Simulation summary

With r2SCAN meta-GGA, we obtain for Sr<sub>2</sub>Au<sub>5</sub>Zn<sub>5</sub> (Pmmm, orthorhombic) a resistivity times mean free path along worst axis of 18.2 ×10⁻¹⁶ Ω m².
Calculations on a Mo<sub>0.5</sub>W<sub>0.5</sub>Se<sub>2</sub>/platinum diselenide van der Waals heterostructure with r2SCAN+rVV10 with HSE06 band edges (remark: this method failed a lab check: barrier for holes) yield a hole barrier from the lower sheet into the upper of -0.380 eV.
Calculations on In<sub>6</sub>GaSn (P-1, triclinic) with r2SCAN meta-GGA yield an elastic constant (C11) of 51.6 GPa, an elastic constant (C12) of 37.2 GPa, an elastic constant (C13) of 39.2 GPa, an elastic constant (C22) of 60.7 GPa, an elastic constant (C23) of 36.3 GPa and an elastic constant (C33) of 51.9 GPa.
Calculations on delta1-lithium zinc phosphate with r2SCAN meta-GGA yield a shear modulus of 31 GPa and a Young's modulus of 80 GPa.
Calculations on Cu<sub>2</sub>ZnSnSe<sub>3</sub>S (P1, triclinic) with r2SCAN with HSE06 band edges yield a p type limit above valence band of 0.07 eV and a n type limit below conduction band of 0.25 eV.
Calculations on SnFeH (Pmma) with HISS yield a magnetic moment of 0.7 μB/atom.
Calculations on Al<sub>5</sub>Ga<sub>3</sub>P<sub>4</sub>As<sub>4</sub> (Cm, monoclinic) with DFT-LDA (remark: doubtful: it includes the strain energy of another functional's geometry) yield an energy of mixing from Ga2PAs and Al2PAs in the P21/m structure of -8.264 meV/atom.
With r2SCAN+rVV10, we obtain for Rb2NbCl6 (Fm-3m) (remark: elastically unstable) a density of 3.21 g/cm³.
Calculations on WIr<sub>2</sub>Ga (P4/mmm, tetragonal) with WC (remark: doubtful: it includes the strain energy of another functional's geometry) yield a formation energy of -0.4 eV/atom.
With r2SCAN meta-GGA, we obtain for Rh<sub>5</sub>SnB<sub>2</sub> (Immm, orthorhombic) an interband ε2 (0.5 eV) of 88, an interband ε2 (0.75 eV) of 58, an interband ε2 (1 eV) of 40, an interband ε2 (1.25 eV) of 37, an interband ε2 (1.5 eV) of 31 and an interband ε2 (2 eV) of 21.
With r2SCAN meta-GGA, we obtain for a Th<sub>2</sub>PbC(10-11) slab (P6<sub>3</sub>/mmc, hexagonal) a surface energy of 1.1 J/m2.
Calculations on FrAuO2 (Cmcm) with r2SCAN+rVV10 yield an electron effective mass of 1.90 m_e.
Calculations on SrInAsO (P6<sub>3</sub>mc, hexagonal) with HSE06 hybrid DFT yield an electronic permittivity of 6.69, a refractive index of 2.59, a birefringence of 0.545, a reflectance below the gap of 0.196 and an electronic polarisability of 14.5 Å³ per formula unit.
With PBEsol+DMFT at 600 K with a fixed double counting, we obtain for Cr3S4-type FeTi2S4 (C2/m) a magnetic ions' share of the states at the poorer edge of the gap by DMFT, taken as 0 if there is no gap or a wide band sets it of 0.00 % and a mean lasting moment of the Fe atoms by DMFT of 2.73 μB.
Calculations on Hf<sub>3</sub>Zr<sub>3</sub>FeTe<sub>2</sub> (P-62m, hexagonal) with r2SCAN meta-GGA yield an electrons per atom (filled shells, Hf 5d) of 3.1, a band centre from the Fermi level (filled shells, Hf 5d) of -1.93 eV, an electrons per atom (filled shells, Zr 4d) of 3.3, a band centre from the Fermi level (filled shells, Zr 4d) of -2.10 eV, an electrons per atom (filled shells, Fe 3d) of 6.8 and a band centre from the Fermi level (filled shells, Fe 3d) of -2.18 eV.
Calculations on CsSbO3 (R-3) with r2SCAN+rVV10 yield an energy above hull of 0.0 meV/atom, a cohesive energy of 4.19 eV/atom, a density of 5.43 g/cm³ and a formation energy with spin-orbit coupling of -1.758 eV/atom.